monoclinic S1 Se3 Ta2 [Pm, monoclinic], 2D sheet, number of layers: 2 by PBE+D3(BJ) → energy of cleavage 0.6 J m⁻²